Compound	Space group	Method	Total spin moment [μB/formula unit]
Cu2ZnTiS4	I-4, tetragonal	HSE06	0.00
YU3P4	Cmmm, orthorhombic	r2SCAN	7.98
GaGeSe	R-3m, rhombohedral	r2SCAN+rVV10	0.00
Ga2Se5	C2/m, monoclinic	r2SCAN	0.00
PON	R32, rhombohedral	PBE	0.00
NaRa3Ti5Ta3O21	Cmc21, orthorhombic	r2SCAN	0.00
La3AlO6	Cmc21	HSE06	0.00
LiSc2O3	C2/m, monoclinic	r2SCAN	0.00